Computed values

derived from r2SCAN and from the RPA on formation and cohesion (on r2SCAN's orbitals) run on Hf4AlC3 [P63/mmc, #194] finished: excess of the RPA's formation energy over the functional's = 0.026 eV per atom
r2SCAN+rVV10 run on Fm-3m Fe3Si(111) on R-3m Bi2Te3(0001) finished: shortest distance across = 2.58 Å